DFT results

TiRhPtAl (I-4m2, tetragonal) was studied in r²SCAN, where its titanium 3d density of states at the Fermi energy per eV per titanium atom equals 0.36, its rhodium 4d density of states at the Fermi energy per eV per rhodium atom equals 0.22, its platinum 5d density of states at the Fermi energy per eV per platinum atom equals 0.14 and its aluminum 3p density of states at the Fermi energy per eV per aluminum atom equals 0.11. Within r2SCAN+rVV10, Au$_3$Sn$_2$Sb$_2$ (C2/m, monoclinic) is found to have a gold 5d density of states at the Fermi energy per eV per gold atom of 0.097, a tin 5s density of states at the Fermi energy per eV per tin atom of 0.072, a tin 5p density of states at the Fermi energy per eV per tin atom of 0.45, an antimony 5s density of states at the Fermi energy per eV per antimony atom of 0.058 and an antimony 5p density of states at the Fermi energy per eV per antimony atom of 0.46. VSe$_2$ (P2$_1$/m, monoclinic) was studied in r2SCAN+rVV10, where its vanadium 3d density of states at the Fermi energy per eV per vanadium atom equals 0.58 and its selenium 4p density of states at the Fermi energy per eV per selenium atom equals 0.13. ordered BaPd$_2$Sb$_{0.5}$As$_{1.5}$ (P-4m2, tetragonal) was studied in r²SCAN, where its barium 5d density of states at the Fermi energy per eV per barium atom equals 0.42, its palladium 4d density of states at the Fermi energy per eV per palladium atom equals 0.41, its antimony 5s density of states at the Fermi energy per eV per antimony atom equals 0.061, its antimony 5p density of states at the Fermi energy per eV per antimony atom equals 0.43, its arsenic 4s density of states at the Fermi energy per eV per arsenic atom equals 0.041 and its arsenic 4p density of states at the Fermi energy per eV per arsenic atom equals 0.65.